First-principles data

Formula & Space group & Functional & Electronic DOS at the Fermi energy [per eV per atom] \\
\hline
Zr2CoGa3 & Cm & r²SCAN & 0.48 \\